Simulation summary

crystal & space group & functional & unit cell volume [Å³] & number of atoms in the cell & volume per atom [Å³] \\
\hline
Li$_2$BaTa$_2$O$_7$ (lithium barium tantalum oxide) & I4/mmm & MACE-MPA-0+D3(BJ) (machine-learned potential) & 295.3 & 24 & 12.30 \\